Computed values

According to Eliashberg theory (on r2SCAN's linear response, with PBEsol's spin-orbit correction), B₄Co₄TaY [P4/mmm] has a twice the first moment of the Eliashberg function α²F(ω) of 452 meV² and an Allen-Dynes logarithmic average frequency ω_ln (r2SCAN, any SOC correction included) of 23.2 meV. At the DFT (r2SCAN) level, GaNbSi [Cmcm] shows a twice the first moment of the Eliashberg function α²F(ω) of 153 meV² and an Allen-Dynes logarithmic average frequency ω_ln (r2SCAN, any SOC correction included) of 24.6 meV.